V$_6$CrGa [Amm2] by DFT (r2SCAN) → V 3d contribution to N(E$_F$) in states per eV per V atom 1.09, Cr 3d contribution to N(E$_F$) in states per eV per Cr atom 0.97, Ga 4s contribution to N(E$_F$) in states per eV per Ga atom 0.034, Ga 4p contribution to N(E$_F$) in states per eV per Ga atom 0.27
Ti$_6$Al$_2$O [Fm$\bar{3}$m] by DFT (r2SCAN) → Ti 3d contribution to N(E$_F$) in states per eV per Ti atom 0.17, Al 3p contribution to N(E$_F$) in states per eV per Al atom 0.006, O 2p contribution to N(E$_F$) in states per eV per O atom 0.006